Computed values

DFT (r2SCAN) gives monoclinic Cr2 S4 Tc1 in C2/m, no. 12 a unit cell volume (14 atoms) of 225.4 Å³ and a volume per atom of 16.10 Å³.